We ran r2SCAN on HfCuGa5 (P4/mmm) and found that its width of hyperbolic range is 0.00 eV and its mean interband ε2 from 800 to 2500 nm is 53.
We ran r2SCAN on Ca4Bi2O9 (P-3c1) (at 300 K) and found that its lattice thermal conductivity within one 100 nm grain (a) is 3.6 W/(m K), its lattice thermal conductivity within one 100 nm grain (b) is 3.6 W/(m K) and its lattice thermal conductivity within one 100 nm grain (c) is 2.8 W/(m K).
When AuAl (P213) is calculated with MS2, the density of states within about 0.2 eV of the Fermi level is 0.191 states/eV per atom.
When Pca2_1 Bi2MoO6 (110) grown on Fd-3m Si (100), fit 2 is calculated with r2SCAN+rVV10, the work of separation is 1.31 J/m², the shortest distance across is 1.65 Å and the interface dipole is -0.670 eV.